DFT results

formula, space group, system, functional, remark, result, observed
GaTi4Se8, "F-43m, #216", -, r2SCAN, -, maximum spin moment within an atomic sphere 0.55 μB; energy of the most stable non-altermagnetic spin configuration with respect to the most stable altermagnetic one -36 meV per magnetic atom, -
Mg4Pt2InSi, P-6m2, -, r2SCAN, -, optical absorption per unit volume of a small spherical particle in water between 400 and 700 nm 17 μm²/μm³; optical absorption per unit volume of a small spherical particle in water between 700 and 1350 nm 4.9 μm²/μm³, -
Sr3AlPO3, "P6_3/mmc, #194", -, PBEsol, -, elastic constant C33 80.92 GPa; elastic constant C44 17.06 GPa; Poisson's ratio (Hill) 0.257; polycrystalline P-wave velocity 4.824 km s⁻¹; polycrystalline transverse sound velocity 2.759 km s⁻¹; Θ_D (elastic) 330.1 K, -
Gd4B4O11F2, "C2/c, #15", -, r2SCAN, -, average QTAIM charge of Gd 2.26 e; average QTAIM charge of B 2.42 e; average QTAIM charge of O -1.55 e; average QTAIM charge of F -0.83 e, -
H3Se2, "P1, #1", under 2 GPa, r2SCAN, doubtful, harmonic mean of the directional hole effective masses 1.046 m_e, -
MgZn2Hg2S3Se2, C2, -, r2SCAN, -, average electron effective mass 0.13 m_e, -
MoIr5Al4, "P4/mmm, #123", -, PBEsol, -, formation energy -0.79 eV atom⁻¹, -
YMgSn2, I-42m, -, r2SCAN, -, incompressibility 63 GPa, -
Na4PdGeO6, "C2, #5", -, r2SCAN, -, volume 10.7 Å³/atom, -
LiTl2Pu3O12, "C2/m, #12", -, r²SCAN+U, -, theoretical bandgap energy 1.16 eV, -
InGa4As2Sb3, "R3m, #160", "Ge_Sb center (site 3 of 3), 1 out of 9", r2SCAN, -, ΔE_sub 0.71 eV, -
melilite-type Ca2ZnSi2O7, -, electrons in the conduction band, r²SCAN + spin-orbit coupling, -, "S (300 K, doping 1e+18 cm⁻³) -399 μV/K; S (300 K, doping 1e+19 cm⁻³) -209 μV/K; S (300 K, doping 1e+20 cm⁻³) -67 μV/K", -
La2Pt4ZnSb3, P-4m2, -, r2SCAN, -, R(450 nm) 44 %; R(550 nm) 45 %; R(633 nm) 46 %; R(650 nm) 47 %, -
wurtzite-stannite Cu2ZnSiSe4, -, "N_Se center, at (0, 0.68, 0.35), Wyckoff 2a", DD-RSH-CAM, further charges may be stable, acceptor ionization energy (-/0) 0.99 eV; trap depth E_c − E_t (-/0) 1.39 eV, -
ScNb3C4, "Cmmm, #65", -, r2SCAN, -, elastic modulus c44 185 GPa; elastic modulus c55 238 GPa; elastic modulus c66 184 GPa, -
Y3CmS6, P21/m, -, r2SCAN, -, hole mass m_h at 2 degrees from [10−1] 0.36 m_e; hole effective mass along [010] 1.6 m_e; hole mass m_h at 3 degrees from [101] 2.1 m_e, -
CsCdNpI6, "C2, #5", Np-237 Moessbauer spectrometry, r2SCAN, -, Np isomer shift δ (vs. NpAl2) 27 mm/s, -
CsNaGa2Cl8, "R-3, #148", -, r²SCAN+rVV10, -, ΔE(VB1–VB2) 0.00 eV, -
Ac2SF4, "R-3m, #166", -, r²SCAN + spin-orbit coupling, -, hole-band spin splitting 0.00 meV; valence-band spin-splitting coefficient α 0.00 eV Å; conduction-band spin splitting 0.00 meV; conduction-band spin-splitting coefficient α 0.00 eV Å, -
InAl3Ga2PAs5, "Cm, #8", -, TPSS, -, harmonic mean of the directional hole effective masses 0.191 m_e, -
Cd4ZnSTe4, "R3m, #160", -, OFR2, -, harmonic mean of the directional hole effective masses 0.206 m_e, -
Ta2VS6, C2/m, -, HSE06, -, theoretical bandgap energy 0.26 eV, -
Hf2Cu2Sn, "Cmmm, #65", -, r2SCAN, -, modulus of the copper nuclear quadrupole coupling e²Qq/h 24.1 MHz; maximum copper nuclear quadrupole resonance (NQR) frequency 13.1 MHz; V_zz(Sn) 15.4 ×10²¹ V/m²; Sn quadrupolar asymmetry parameter η_Q 0.11, -
Li6Fe2O7, "P2_12_12, #18", -, r²SCAN+U, -, volume 10.4 Å³/atom, -
Ti7Ni6, "R-3m, #166", "(0001) biaxial strain, ε = -0.75%", r2SCAN, -, out-of-plane strain normal to (0001) 0.646 %, -
La2Zr2O7, "C2/m, #12", -, r2SCAN, -, hull distance 156 meV atom⁻¹; cohesive energy per atom 7.20 eV atom⁻¹; density ρ 4.74 g/cc, "La2Zr2O7 (Fd-3m): density 5940 kg/m³, or 5.94 g/cm³"
CaNiZn, "Imma, #74", -, PBEsol, -, lowest optical-branch frequency at the BZ center (negative for an imaginary mode) 53.91 cm-1; electron-phonon coupling strength λ 0.376; mean free path l_e of conduction electrons at 300 K 5.642 nm, -
Zn4SeS3, "R3m, #160", "v_Zn center, 3a site, fractional coordinates 0, 0, 0, growth limit where the defect forms most readily", r²SCAN with HSE06 band edges, -, defect formation energy with E_F halfway between the VBM and CBM 0.88 eV, -
Fe3Ir, "R-3m, #166", -, r2SCAN, -, V_zz(Fe) 2.09 ×10²¹ V/m², -
Ta6Nb3Pt, "P2_1/m, #11", -, r2SCAN, -, free-carrier plasma frequency 3.48 eV; Fermi-surface rms average of v_F 2.99 ×10⁵ m/s; bulk resistivity × electron mean free path 13.5 ×10⁻¹⁶ Ω m²; plasma frequency along the direction where it is lowest 3.04 eV; maximum Drude plasma frequency 3.99 eV; product of bulk resistivity and mean free path (ρ_0λ) along the optimal axis 11.1 ×10⁻¹⁶ Ω m², -
shandite Rh3Sn2S2, R-3m, -, r2SCAN, -, volume scaling exponent of the magnetic moment 3.89; bulk modulus under hydrostatic loading 117 GPa, -
γ-CoV2O6, P-1, at 300 K, r²SCAN+U, -, median heat-carrier MFP 27 nm; median group velocity of heat-carrying phonons 3.4 km s⁻¹; median lifetime of heat-carrying phonons 6.7 ps, -